A (010) slab of cesium palladium gold oxide (Cs2PdAuO4) (Amm2) (13.0 Å thin film) was studied in r²SCAN, where its surface energy equals 0.2 J/m2.
A (100) slab of Ba2Sr3Pd intermetallic (Immm) (6.6 Å thin film) was studied in HSE (remark: doubtful: it includes the strain energy of another functional's geometry), where its surface energy equals 0.4 J/m2.
Within r²SCAN, a (0001) slab of Ru3Rh intermetallic (P-3m1) is found to have a surface energy of 2.1 J/m2.
Within r²SCAN, the (10-10) surface of BaSO4 (P6222) is found to have a surface energy of 0.3 J/m2.
A (001) slab of rubidium cadmium arsenide (Rb2Cd5As4) (Cmcm) was studied in r2SCAN+rVV10, where its surface energy equals 0.6 J/m2.
Within GGA-PBEsol, a (010) slab of Ca2PdCuAl4 intermetallic (Amm2) (8.3 Å thin film) is found to have a surface energy of 1.3 J/m2.
Within GGA-PBEsol, the Th3B2C3(22-1) surface (P2/m) is found to have a surface energy of 1.3 J/m2.
Within r²SCAN, a (102) slab of CaPdAl6 intermetallic (P4/mmm) is found to have a surface energy of 1.1 J/m2.